DFT results

rhombohedral N8Na4PaU3 [R-3m] / r2SCAN / Bader partial charge averaged over Na sites: 0.84 e / Bader partial charge averaged over Pa sites: 2.50 e / Bader partial charge averaged over U sites: 2.35 e / Bader partial charge averaged over N sites: -1.61 e
Zr2Rh5Pt [Pbam] / r2SCAN / Bader partial charge averaged over Zr sites: 1.78 e / Bader partial charge averaged over Rh sites: -0.53 e / Bader partial charge averaged over Pt sites: -0.90 e
rhombohedral IrPt3S8 [R-3m] / r2SCAN+rVV10 / Bader partial charge averaged over Pt sites: 0.52 e / Bader partial charge averaged over Ir sites: 0.66 e / Bader partial charge averaged over S sites: -0.28 e
Sr4Nb2O9 [P1] / r2SCAN / Bader partial charge averaged over Sr sites: 1.61 e / Bader partial charge averaged over Nb sites: 2.82 e / Bader partial charge averaged over O sites: -1.34 e
CrMn4Co3 [P4/mmm] / r2SCAN / Bader partial charge averaged over Cr sites: 0.23 e / Bader partial charge averaged over Mn sites: 0.31 e / Bader partial charge averaged over Co sites: -0.49 e
Ti3NbZn2 [P4/mmm] / r2SCAN / Bader partial charge averaged over Ti sites: 0.94 e / Bader partial charge averaged over Nb sites: -0.72 e / Bader partial charge averaged over Zn sites: -1.06 e
Hf2Pd2InSb [I-42d] / r2SCAN / Bader partial charge averaged over Hf sites: 1.70 e / Bader partial charge averaged over Pd sites: -1.47 e / Bader partial charge averaged over In sites: -0.10 e / Bader partial charge averaged over Sb sites: -0.37 e
Ca4NiCu [C2/c] / r2SCAN / Bader partial charge averaged over Ca sites: 1.13 e / Bader partial charge averaged over Ni sites: -2.15 e / Bader partial charge averaged over Cu sites: -2.38 e
trigonal Br6NaPaRb [P-31c] / r2SCAN+rVV10 / Bader partial charge averaged over Rb sites: 0.86 e / Bader partial charge averaged over Na sites: 0.88 e / Bader partial charge averaged over Pa sites: 2.34 e / Bader partial charge averaged over Br sites: -0.68 e
Pt4Cd3Al [P4/mmm] / r2SCAN / Bader partial charge averaged over Pt sites: -0.99 e / Bader partial charge averaged over Cd sites: 0.57 e / Bader partial charge averaged over Al sites: 2.25 e
monoclinic BiLaO6Sr2 [C2/m] / r2SCAN / Bader partial charge averaged over Sr sites: 1.63 e / Bader partial charge averaged over La sites: 2.11 e / Bader partial charge averaged over Bi sites: 2.58 e / Bader partial charge averaged over O sites: -1.33 e
tetragonal Al4Ca2Cu3Pt [P-4m2] / r2SCAN / Bader partial charge averaged over Ca sites: 1.40 e / Bader partial charge averaged over Pt sites: -2.52 e / Bader partial charge averaged over Cu sites: -1.70 e / Bader partial charge averaged over Al sites: 1.21 e
monoclinic Au2Cs2Tl [C2/c] / r2SCAN / Bader partial charge averaged over Cs sites: 0.70 e / Bader partial charge averaged over Au sites: -0.72 e / Bader partial charge averaged over Tl sites: 0.04 e
tetragonal AlGaP2 [P-4m2] / r2SCAN / Bader partial charge averaged over Ga sites: 0.92 e / Bader partial charge averaged over Al sites: 2.19 e / Bader partial charge averaged over P sites: -1.55 e
Ni2InGa [P63/mmc] / r2SCAN / Bader partial charge averaged over Ni sites: -0.39 e / Bader partial charge averaged over In sites: 0.52 e / Bader partial charge averaged over Ga sites: 0.26 e
tetragonal LaNaO8Tc2 [I-4] / r2SCAN / Bader partial charge averaged over Na sites: 0.91 e / Bader partial charge averaged over La sites: 2.28 e / Bader partial charge averaged over Tc sites: 2.44 e / Bader partial charge averaged over O sites: -1.01 e
tetragonal Al5Mg2Ti [I4/mmm] / r2SCAN / Bader partial charge averaged over Mg sites: 1.48 e / Bader partial charge averaged over Ti sites: 0.92 e / Bader partial charge averaged over Al sites: -0.78 e
orthorhombic GeMg5Rh6 [Immm] / r2SCAN / Bader partial charge averaged over Mg sites: 1.59 e / Bader partial charge averaged over Rh sites: -1.37 e / Bader partial charge averaged over Ge sites: 0.29 e
tetragonal BiO8PaV2 [I-4m2] / r2SCAN / Bader partial charge averaged over Bi sites: 2.14 e / Bader partial charge averaged over Pa sites: 2.98 e / Bader partial charge averaged over V sites: 2.09 e / Bader partial charge averaged over O sites: -1.16 e
orthorhombic Al5CuNi6 [Immm] / r2SCAN / Bader partial charge averaged over Ni sites: -1.56 e / Bader partial charge averaged over Cu sites: -0.12 e / Bader partial charge averaged over Al sites: 1.90 e
monoclinic Ni3Zn7 [C2/m] / r2SCAN / Bader partial charge averaged over Ni sites: -0.29 e / Bader partial charge averaged over Zn sites: 0.12 e
Y5Bi4Te [I4/m] / r2SCAN+rVV10 / Bader partial charge averaged over Y sites: 1.70 e / Bader partial charge averaged over Bi sites: -1.75 e / Bader partial charge averaged over Te sites: -1.49 e
monoclinic Co3Se4 [C2/m] / r2SCAN / Bader partial charge averaged over Co sites: 0.63 e / Bader partial charge averaged over Se sites: -0.47 e
orthorhombic IrRh14Zn [Amm2] / r2SCAN / Bader partial charge averaged over Rh sites: -0.02 e / Bader partial charge averaged over Ir sites: -0.27 e / Bader partial charge averaged over Zn sites: 0.59 e
orthorhombic Co5Mn6Pt [Immm] / r2SCAN / Bader partial charge averaged over Mn sites: 0.57 e / Bader partial charge averaged over Co sites: -0.41 e / Bader partial charge averaged over Pt sites: -1.39 e
Ni8AlP2 [Immm] / r2SCAN / Bader partial charge averaged over Ni sites: -0.17 e / Bader partial charge averaged over Al sites: 2.07 e / Bader partial charge averaged over P sites: -0.37 e
trigonal BaO2Zn [P3121] / r2SCAN / Bader partial charge averaged over Ba sites: 1.54 e / Bader partial charge averaged over Zn sites: 1.21 e / Bader partial charge averaged over O sites: -1.38 e
rhombohedral BrF2Gd [R-3m] / r2SCAN+rVV10 / Bader partial charge averaged over Gd sites: 2.27 e / Bader partial charge averaged over Br sites: -0.67 e / Bader partial charge averaged over F sites: -0.80 e
IrCuAg [P4/nmm] / r2SCAN / Bader partial charge averaged over Ir sites: -0.16 e / Bader partial charge averaged over Cu sites: 0.20 e / Bader partial charge averaged over Ag sites: -0.05 e
orthorhombic AgGeInS3 [Cmcm] / r2SCAN / Bader partial charge averaged over Ag sites: 0.35 e / Bader partial charge averaged over In sites: 1.44 e / Bader partial charge averaged over Ge sites: 0.86 e / Bader partial charge averaged over S sites: -0.88 e
orthorhombic AgMg6Sn5 [Cmmm] / r2SCAN / Bader partial charge averaged over Mg sites: 1.49 e / Bader partial charge averaged over Ag sites: -1.35 e / Bader partial charge averaged over Sn sites: -1.52 e
monoclinic Br4OsTb4 [C2/c] / r2SCAN+rVV10 / Bader partial charge averaged over Tb sites: 1.50 e / Bader partial charge averaged over Os sites: -2.88 e / Bader partial charge averaged over Br sites: -0.78 e